Simulation summary

DFT (LDA) gives a two-dimensional (2D) nanosheet of CdCl2 (untwisted bilayer, Cl over a subsurface Cl site of the other layer) a binding energy per unit area between the two layers of 0.223 J m-2.
SevenNet-0 (machine-learned potential) gives orthorhombic TiCu in Pmma (remark: doubtful: it relaxed to a cell whose proportions differ from the given one's by over 8%) a frequency of the lowest Γ-point optical mode (negative values denote imaginary frequencies) of 70.68 1/cm.
DFT-r2SCAN gives cubic RuWMo2 in Fm-3m a bulk modulus B0 of 290 GPa.
DFT (LDA) gives LaCuAs2 in P4/nmm an electronic density of states near the Fermi level (within about 0.2 eV) of 0.251 states/eV per atom.